Simulation summary

aluminum silicide Al6Si5 (R-3c), uniaxially strained by -1% along [0001] | r²SCAN | hole mass (harmonic mean over directions) 0.360 m_e | energy relative to the unstrained cell 0.959 meV/atom | uniaxial stress, positive in tension -1.614 GPa